DFT results

At the HSE level, a sheet of Hf2PtSe4Te2 shows a calculated largest energy gap near the Fermi level of 0.795 eV and a calculated energy gap between occupied and unoccupied states of 0.795 eV.